Task: estimate the r2SCAN+rVV10 result for BaScSb (space group I4/mmm).
Answer: interband ε2 (3 eV) 8.9 and interband ε2 (5 eV) 7.0